Calculated properties

trirutile nickel tantalate
functional: PBE
cell volume V: 208.3 Å³
number of atoms in the cell: 18

MgAgZn2 (space group I-4m2)
functional: LDA
cell volume: 120.8 Å³
number of formula units Z: 2

Fe3NiB2 (iron nickel boride) (space group Cmcm)
functional: PET-OMat-S (machine-learned potential)
cell volume: 215.1 Å³
number of atoms in the cell: 24
volume per atom: 8.961 Å³

intermetallic Ho3Zr2Al4 (space group P6_3/mcm)
functional: r2SCAN
unit cell volume (Z = 2): 405.7 Å³